Computed values

CuAuF4 (P-1), (011) surface, ending in half a plane of Cu over F, from the bulk band edges by DFT (r2SCAN) → surface ionization energy 7.81 eV
AuInSe2(105) (I-42m), Se termination above Au and In, from the bulk band edges by r2SCAN+rVV10 → surface ionization energy 5.95 eV
orthorhombic magnesium germanium nitride(100) by DFT (PBEsol) → surface ionization energy 4.89 eV
K6Co2O5 (P42/mnm), (110) surface, ending in K over CoO2, from the bulk band edges by r2SCAN+U (remark: The ionisation energy lies outside the usual range, so it may be wrong) → surface ionization energy 1.67 eV
corundum-type Mg4Ta2O9(0001) by DFT (r2SCAN) → surface ionization energy 5.65 eV
InSe2(001) (C2/m), Se termination above In, from the bulk band edges by hybrid DFT (HSE06) → surface ionization energy 6.05 eV
ordered GaSe0.5S0.5 (Pmn2_1), atomically thin sheet, 2-layer stack by HSE06+D3 → surface ionization energy 6.24 eV
Y6IrI10(001) (P-1), I termination above I and I, from the bulk band edges by r2SCAN+rVV10 → surface ionization energy 4.11 eV
ordered In0.5Al0.5N(010) (Pna2_1), N termination above InAl, from the bulk band edges by hybrid DFT (HSE06) → surface ionization energy 6.38 eV
YMoN3(010) (Pmc2_1), 11.8 Å thin film by r2SCAN+D3(BJ) → surface ionization energy 5.21 eV
ordered Hg0.25Zn0.75S(110) (Pmn2_1), HgS termination above ZnS, from the bulk band edges by DFT (r2SCAN) → surface ionization energy 6.04 eV
ZnSiN2 (zinc silicon nitride) (I-42d), (110) slab, N termination above ZnSi, from the bulk band edges by DFT (r2SCAN) → surface ionization energy 6.53 eV
defect chalcopyrite cadmium gallium selenide(100), Se termination above Se and CdGa2, from the bulk band edges by r2SCAN+rVV10 → surface ionization energy 6.78 eV
CuFe2InSe4 (I-42m), (110) surface, ending in CuInSe2 over Se, from the bulk band edges by hybrid DFT (HSE06) → surface ionization energy 5.68 eV
orthorhombic barium titanate(100), BaO termination above TiO2, from the bulk band edges by DFT (r2SCAN) → surface ionization energy 3.09 eV
thortveitite-type calcium pyroarsenate(110), 11.1 Å thin film by hybrid DFT (HSE06) (remark: doubtful: the cells may differ in a second way, such as a distortion that only some of them made, so their differences needn't come from the stated change) → surface ionization energy 7.77 eV